Calculated properties

orthorhombic Ta3Fe3Ni3AlGa2 (Imm2, orthorhombic) was studied in DFT (PBEsol) (remark: another spin order may be lower), where its net magnetic moment equals 3.94 μB/formula unit.
cubic ThRhSb (F-43m, cubic) was studied in DFT (r2SCAN), where its net magnetic moment equals 0.00 μB/formula unit.
Within DFT (PBE), cubic AgBa2TaO6 (Fm-3m, cubic) is found to have a net magnetic moment of 0.00 μB/formula unit.
Within DFT (r2SCAN), Ba2ZnGeSi2 (Fmmm) is found to have a net magnetic moment of 0.00 μB/formula unit.
rhombohedral YBiMg2O6 (R3, rhombohedral) was studied in DFT (r2SCAN), where its net magnetic moment equals 0.00 μB/formula unit.
Within DFT (r2SCAN), Sr2CuSi3 (Fmmm) is found to have a net magnetic moment of 0.00 μB/formula unit.
GdMoC2 (Pnma) was studied in DFT (LDA), where its net magnetic moment equals 0.00 μB/formula unit.
Within r²SCAN+rVV10, hexagonal Y6PtBi2 (P-62m, hexagonal) is found to have a net magnetic moment of 4.29 μB/formula unit.
triclinic ScTi9N10 (P-1, triclinic) was studied in DFT (r2SCAN), where its net magnetic moment equals 0.00 μB/formula unit.
Within r²SCAN+U, cubic Cu2MgMn3O8 (P4332, cubic) is found to have a net magnetic moment of 9.00 μB/formula unit.
Within r²SCAN+rVV10, tetragonal CeCdBi2 (I4/mmm, tetragonal) is found to have a net magnetic moment of 1.22 μB/formula unit.
Within DFT (r2SCAN), Na2SiSe3 (Cmc21) is found to have a net magnetic moment of 0.00 μB/formula unit.